Calculated properties

According to r2SCAN+U and PBEsol+U, ZnMnGeO4 (space group Pnma) has an electronic permittivity of 4.06, an ionic permittivity of 6.74, a refractive index of 2.01, a birefringence of 0.099, a reflectance below the gap of 0.113 and an electronic polarisability of 9.91 Å³ per formula unit.
According to HSE06 hybrid DFT, CdTi3O7 (space group Cc) has an electronic permittivity of 5.23, a lowest optical vibration at Γ of 72 cm⁻¹ and a highest vibration at Γ, with the longitudinal shift of 899 cm⁻¹.